formula; symmetry; method; result
SrCd2TeO6; R-3; r2SCAN meta-GGA; "cell volume (hexagonal axes) 417.8 Å³; number of formula units Z 3"
Ni8Ge; I4/mmm, No. 139; r2SCAN meta-GGA; "cell volume 193.7 Å³; number of atoms in the cell 18; volume per atom 10.76 Å³"
PuNa2Rb3F9; P-3m1, No. 164; r2SCAN meta-GGA; "cell volume (15 atoms) 268.1 Å³; volume per atom 17.87 Å³"
SrTl2AsP; P1; PET-OMAD-S (machine-learned potential); cell volume (Z = 3) 424.2 Å³
Ac2NiTcO6; P21/c; r²SCAN+U; "cell volume 260.2 Å³; number of atoms in the cell 20"
Ga3InAs3Sb; Cm, No. 8; r2SCAN meta-GGA; "cell volume 409.7 Å³; number of atoms in the cell 16; volume per atom 25.61 Å³"
RuLaP; P4/nmm, No. 129; r2SCAN meta-GGA; "cell volume 134.5 Å³; number of formula units Z 2"
CsAuF4 (cesium tetrafluoroaurate); P4/mmm, No. 123; SevenNet-0 (machine-learned potential); cell volume (Z = 1) 127.8 Å³
Ge2As2Te5; P-3m1; rev-vdW-DF2; cell volume (Z = 1) 247.9 Å³
AgSbS2 (silver antimony sulfide); Pnma, No. 62; HSE06 hybrid DFT; cell volume (16 atoms) 382.9 Å³
AgKO; Ibam, No. 72; r²SCAN+rVV10; cell volume (Z = 8) 466.6 Å³
Mn(OH)3 (manganese(III) hydroxide); P1, No. 1; r²SCAN+U+rVV10; "cell volume (Z = 2) 104.0 Å³; volume per atom 7.430 Å³"
Sn2Pb; C2/m, No. 12; r2SCAN meta-GGA; "cell volume 450.6 Å³; number of formula units Z 4; volume per atom 37.55 Å³"
In3GaP3As; Amm2; HSE06 hybrid DFT; "cell volume 399.7 Å³; number of formula units Z 2"
SbBN2; R3m, No. 160; GGA-PBE; "cell volume (hexagonal axes) 131.6 Å³; number of atoms in the cell 12"
GaTl3Li4Se8; R3m, No. 160; PET-OMAD-S (machine-learned potential); cell volume (hexagonal axes, 48 atoms) 1225 Å³